According to r2SCAN meta-GGA, BaCuTe₂ (P2₁/c) has a unit-cell volume (Z = 4) of 486.6 Å³.
According to WC, cubic Mg₂Si has a unit-cell volume of 253.8 Å³ and a number of formula units Z of 4.
At the r2SCAN meta-GGA level, CuGaO (C2/m) shows a unit-cell volume of 425.9 Å³, a number of formula units Z of 12 and a volume per atom of 11.83 Å³.
According to DFT (PBE), L12 TiAl3 (Pm-3m) has a unit-cell volume (Z = 1) of 62.99 Å³.
At the r2SCAN meta-GGA level, Ti₅VCrBi (Pmm2) shows a unit-cell volume (8 atoms) of 139.2 Å³.
At the DFT-LDA level, SrLaPt₂Zn₂ (P-3m1) shows a unit-cell volume of 128.7 Å³ and a number of formula units Z of 1.
At the DFT (PBEsol) level, Nb3Mo2Cu2 (R3m) shows a unit-cell volume (hexagonal axes, Z = 3) of 326.9 Å³.
At the r2SCAN meta-GGA level, inverse spinel MgGa₂O₄ (Imma) shows a unit-cell volume of 282.5 Å³, a number of atoms in the cell of 28 and a volume per atom of 10.09 Å³.
At the DFT (PBEsol) level, MnAlSi (I4mm) shows a unit-cell volume (6 atoms) of 71.42 Å³.
According to DFT (PBE), SnSiO₄ (I4₁/amd) has a unit-cell volume of 269.7 Å³ and a number of formula units Z of 4.
At the r2SCAN meta-GGA level, orthorhombic OsB2 (Pmmn) shows a unit-cell volume (6 atoms) of 55.19 Å³.
At the SevenNet-l3i5 (machine-learned potential) level, CrIr (Pmma) shows a unit-cell volume (Z = 2) of 52.47 Å³.
According to r²SCAN+rVV10, Al2Te2Se (Pm) has a unit-cell volume (Z = 2) of 296.8 Å³.
According to MACE-MPA-0 (machine-learned potential), V₈CrMo (C2/m) has a unit-cell volume of 267.3 Å³, a number of formula units Z of 2 and a volume per atom of 13.37 Å³.
According to AM05, RbKCd₂Cl₄Br₂ (I4/mmm) has a unit-cell volume of 598.6 Å³, a number of formula units Z of 2 and a volume per atom of 29.93 Å³.
According to r2SCAN meta-GGA, La₂InN (P6₃/mmc) has a unit-cell volume (8 atoms) of 205.8 Å³.